First-principles data

With r2SCAN+U, we obtain for Pb₂V₃O₉ (lead vanadium oxide) (space group #1) a hole mass (at 6° from [101]) of 13 m_e and a hole mass (at 26° from [11−1]) of 43 m_e.

With r2SCAN+rVV10, we obtain for LaCu₂(10-10) (P6/mmm) grown on W₂C(010) (Pbcn) a work of separation of 4.34 J/m², a shortest distance across of 1.94 Å and a contact potential of -0.52 eV.

With r2SCAN meta-GGA, we obtain for intermetallic Ta₂AuAl₃ (space group #194) a formation energy of -0.43 eV/atom.

With r2SCAN meta-GGA, we obtain for a neutral missing Zn atom in spinel ZnIn₂O₄ (Zn-rich growth conditions) a unrelaxed formation energy of 7.91 eV and a change of net moment of 2 μB.

Calculations on intermetallic TiFe₃ (space group #221) with PBEsol+DMFT yield a largest lasting moment of a d shell in the paramagnet of 0.890 μB, a largest instantaneous moment of a d shell of 1.955 μB and a mass enhancement of the quasiparticles of 2.211.

With r2SCAN meta-GGA, we obtain for LaNb6Sn6 (space group P6/mmm) an interband ε2 (3 eV) of 17 and an interband ε2 (5 eV) of 13.

With r2SCAN meta-GGA, we obtain for intermetallic La₃Pt₂Sn₇ (space group #65) a mean Bader charge (La) of 1.47 e, a mean Bader charge (Pt) of -1.43 e and a mean Bader charge (Sn) of -0.22 e.

With r2SCAN+U+rVV10, we obtain for CsTl₂CrCl₆ (cesium thallium chromium chloride) (space group #14) a magnetisation of 0.12 T.

With r2SCAN meta-GGA, we obtain for Pr₂HfS₅ (praseodymium hafnium sulfide) (space group #62) a volume of 21.7 Å³/atom.

With r2SCAN meta-GGA, we obtain for YSc(BO₃)₂ (space group #148) (T/K = 300) a frequency below which heat is carried (50%) of 84 cm-1 and a frequency below which heat is carried (90%) of 217 cm-1.

Calculations on intermetallic Mg₃MnPd₁₂ (space group #123) with r2SCAN meta-GGA yield a resistivity times mean free path along worst axis of 10.9 ×10⁻¹⁶ Ω m² and a spin polarisation of current of 1 %.

With r2SCAN meta-GGA, we obtain for intermetallic Mn₃Pd₂Au (space group #123) a sizes of spin moments (with spin-orbit coupling, Mn) of 4.14 μB.